Calculated properties

## trigonal ZrNbN (No. 156)
MACE-MPA-0 (machine-learned potential) results
cell volume: 44.30 Å³
number of formula units Z: 1

## monoclinic MnIr2Ga4 (No. 12)
r2SCAN results
cell volume (14 atoms): 211.9 Å³